Calculated properties

compound; symmetry; method; remark; result; observed
triclinic Mn₂CrO₅; P1̄; DFT (r2SCAN); -; "energy above hull 34 meV/atom; cohesive energy 5.16 eV/atom; density 5.10 g/cm³"; -
cubic Cs₂PbMnF₆; Fm3̄m; r2SCAN+U; -; "energy above hull 0.0 meV/atom; density 5.60 g/cm³; formation energy with spin-orbit coupling -2.843 eV/atom"; -
Ag2MnCr2S6; C2/m; DFT (r2SCAN); -; "energy above hull 35 meV/atom; cohesive energy 3.79 eV/atom; density 4.18 g/cm³"; -
tetragonal Cs₂AgPdBr₅; P4/mmm; r2SCAN+rVV10; -; "energy above hull 8 meV/atom; cohesive energy 3.02 eV/atom; density 4.85 g/cm³"; -
tetragonal CuGaCrO₄; P4₁22; r2SCAN+U; -; "energy above hull 40 meV/atom; density 5.79 g/cm³"; -
hexagonal NaSiBO₄; P6₃; DFT (r2SCAN); -; "energy above hull 9 meV/atom; cohesive energy 6.05 eV/atom; density 2.92 g/cm³"; -
alpha-NaVO₃; C2/c; DFT (r2SCAN); -; "energy above hull 0.0 meV/atom; cohesive energy 5.36 eV/atom; density 2.92 g/cm³"; density = 2.91 g/cm³ (α, monoclinic, single crystal, calculated from measured cell, X-ray density)
K2NpTa3O12; R-3m; DFT (r2SCAN); -; "energy above hull 76 meV/atom; cohesive energy 6.40 eV/atom; density 5.91 g/cm³; formation energy with spin-orbit coupling -2.861 eV/atom"; -
trigonal Rb₃HgMn₂Cl₉; P3̄m1; r2SCAN+U+rVV10; -; "energy above hull 16 meV/atom; density 3.69 g/cm³; formation energy with spin-orbit coupling -1.739 eV/atom"; -
trigonal ZrP₂O₆F₂; P3̄m1; r2SCAN+rVV10; -; "energy above hull 0.0 meV/atom; cohesive energy 5.89 eV/atom; density 3.24 g/cm³"; -
K2VF6; C2/m; r2SCAN+U; -; "energy above hull 0.0 meV/atom; density 3.17 g/cm³"; -
monoclinic VOBrCl; C2; r2SCAN+U+rVV10; -; "energy above hull 1 meV/atom; density 3.78 g/cm³"; -
orthorhombic LiBaLaS₃; Pnma; DFT (r2SCAN); -; "energy above hull 0.0 meV/atom; cohesive energy 5.01 eV/atom; density 4.32 g/cm³"; -
Ba2OsH6; Fm-3m; DFT (r2SCAN); -; "energy above hull 0.0 meV/atom; cohesive energy 3.56 eV/atom; density 5.98 g/cm³; formation energy with spin-orbit coupling -0.648 eV/atom"; -
tetragonal Li₂CePuF₈; I4̄; r2SCAN+U; -; "energy above hull 40 meV/atom; density 5.72 g/cm³"; -
rhombohedral Rb₂HgNpCl₆; R3̄; r2SCAN+rVV10; -; "energy above hull 103 meV/atom; cohesive energy 3.53 eV/atom; density 4.07 g/cm³; formation energy with spin-orbit coupling -2.002 eV/atom"; -
orthorhombic Mg₂BiBr; Cmcm; r2SCAN+rVV10; -; "energy above hull 69 meV/atom; cohesive energy 2.68 eV/atom; density 4.43 g/cm³; formation energy with spin-orbit coupling -0.747 eV/atom"; -
monoclinic NaBiIn₂Br₆; P2₁/c; r2SCAN+rVV10; -; "energy above hull 64 meV/atom; cohesive energy 2.76 eV/atom; density 4.85 g/cm³; formation energy with spin-orbit coupling -0.933 eV/atom"; -
monoclinic BaCoSbO₅; C2/c; r2SCAN+U; -; "energy above hull 75 meV/atom; density 5.79 g/cm³; formation energy with spin-orbit coupling -1.940 eV/atom"; -
orthorhombic Mg₂InPN₄; Pmn2₁; DFT (r2SCAN); -; "energy above hull 8 meV/atom; cohesive energy 4.41 eV/atom; density 4.37 g/cm³"; -
Cd4OF6; P42/nmc; DFT (r2SCAN); -; "energy above hull 0.0 meV/atom; cohesive energy 3.40 eV/atom; density 6.31 g/cm³"; -
huntite-type ErAl₃(BO₃)₄; -; DFT (r2SCAN); 4f levels left out; "energy above hull 0.0 meV/atom; density 4.50 g/cm³"; -
monoclinic K₃Tl₂InO₆; C2/m; DFT (r2SCAN); -; "energy above hull 2 meV/atom; cohesive energy 3.57 eV/atom; density 6.67 g/cm³; formation energy with spin-orbit coupling -1.375 eV/atom"; -
monoclinic Fe₂P₂O₇·2H₂O; P2₁/c; r2SCAN+U; -; "energy above hull 0.0 meV/atom; density 3.17 g/cm³"; -